Simulation summary

Calculations on ThN(111) [Fm-3m]/InGaZnO4(11-20) [R3m] with r2SCAN+rVV10 yield a shortest distance across of 2.22 Å and an interface dipole of -0.293 eV. With r2SCAN+rVV10, we obtain for Tm2O2S(0001) [P-3m1]/Si(111) [Fd-3m], fit 3 a shortest distance across of 1.72 Å. With r2SCAN+rVV10, we obtain for P63/mmc Ti2AlC(0001) on C2/m In2Ge2O7(110) a shortest distance across of 1.98 Å and an interface dipole of 0.17 eV. With r2SCAN+rVV10, we obtain for Pt(111) [Fm-3m]/AlPO4(0001) [P3121] a shortest distance across of 2.10 Å. Calculations on Pt2Si(112) [I4/mmm]/CdP2(100) [Pna21] with r2SCAN+rVV10 yield a shortest distance across of 2.31 Å and an interface dipole of 1.21 eV. With r2SCAN+rVV10, we obtain for Cr2AlC(10-10) [P63/mmc]/BaMgF4(010) [Cmc21] a shortest distance across of 1.82 Å and an interface dipole of 0.09 eV. With r2SCAN+rVV10, we obtain for TbHg(110) [Pm-3m]/Te(10-10) [P3121] a shortest distance across of 2.81 Å and an interface dipole of -0.76 eV. With r2SCAN+rVV10, we obtain for I-4 ZnAl2Te4(100) on Fd-3m Si(100) a shortest distance across of 2.38 Å and an interface dipole of 0.558 eV.